At the r²SCAN level, Sr2BN2F (Pnma) (temperature: 300 K) shows a cutoff frequency for 50% of the phonon heat transport of 52 cm⁻¹ and a cutoff frequency for 90% of the phonon heat transport of 136 cm⁻¹.
At the HISS level, a 2D sheet of TiP2O6F2 (P-3m1) (3 ML) shows a surface ionization potential of 9.8 eV.
According to r²SCAN, TiIrAuZn (P4mm) has a heat of formation of -0.5 eV per atom.
According to r2SCAN with HSE06 band edges, Sc vacancy in YSc5N6 (C2/m) (site 4g at 0 0.33 0, in the growth that favours it most) has an E_form at the VBM (q = +3) of 5.45 eV, an E_form at the VBM (q = +2) of 6.18 eV, an E_form at the VBM (q = +1) of 6.76 eV and an E_form at the VBM (q = -3) of 6.78 eV.